Computed values

| compound | space group | system | method | result |
|---|---|---|---|---|
| Mo3WO12 | Cm | - | r²SCAN | lowest Γ-point phonon frequency excluding acoustic modes (imaginary reported as negative) -60.43 1/cm; orientationally averaged electronic relative permittivity εr,∞ 5.132; isotropically averaged refractive index n(λ → ∞) 2.265 |
| monoclinic HfO₂ | P2₁/c, No. 14 | titanium–calcium defect pair (Ti_Hf–Ca_Hf) | HSE | total magnetic moment in charge state -2 0 Bohr magnetons; total magnetic moment in charge state -3 1 Bohr magnetons |